DFT results

[r2SCAN] AgCuIn2Te4 (I-42m): unit cell volume = 513.7 Å³, number of formula units Z = 2
[SevenNet-l3i5 (machine-learned potential)] AuCa2NZn (P4/mmm): unit cell volume (Z = 1) = 96.50 Å³
[r2SCAN] Ca2H4Pd (I4/mmm): unit cell volume (14 atoms) = 174.2 Å³
[PBE] Zr4CoAu (I422): unit cell volume = 237.6 Å³, number of atoms in the cell = 12
[SevenNet-l3i5 (machine-learned potential)] C4MoTi2W (C2/m): unit cell volume = 164.9 Å³, number of formula units Z = 2
[r2SCAN] MgFe(CO3)2 (R-3): unit cell volume (hexagonal axes) = 284.1 Å³, number of formula units Z = 3
[PBEsol] cotunnite-type SrH2 (Pnma): unit cell volume = 171.5 Å³, number of atoms in the cell = 12
[SevenNet-0 (machine-learned potential)] In3LiMn6Sb3 (P-6m2): unit cell volume = 231.2 Å³, number of atoms in the cell = 13, volume per atom = 17.79 Å³